First-principles data

When tetragonal Pb2Pt in I4/mcm is calculated with DFT-PBEsol, the unit-cell volume is 278.1 Å³ and the number of atoms in the cell is 12.
When cubic OsMn2Si in F-43m is calculated with DFT (r2SCAN) (remark: not the ground state; doubtful: the run may have ended in a false, metastable or unconverged electronic or spin state), the unit cell volume (16 atoms) is 213.8 Å³.